Task: estimate the r2SCAN result for YCuOSe (space group P4/nmm).
Answer: Frohlich binding (hole) 68 meV and Frohlich binding (electron) 35 meV

Task: estimate the r2SCAN result for ordered Ga₀.₂₅Al₀.₇₅N (space group Cm).
Answer: Frohlich binding (hole) 174 meV and Frohlich binding (electron) 69 meV

Task: estimate the r2SCAN result for olivine-type Mg₂SiSe₄.
Answer: Frohlich binding (hole) 56 meV and Frohlich binding (electron) 42 meV

Task: estimate the r2SCAN result for In₂CdSe₄ (space group I4̄2m).
Answer: Frohlich binding (hole) 23 meV and Frohlich binding (electron) 11 meV

Task: estimate the r2SCAN result for 3R-MoTe2 (space group R3m).
Answer: Frohlich binding (hole) 3 meV and Frohlich binding (electron) 2 meV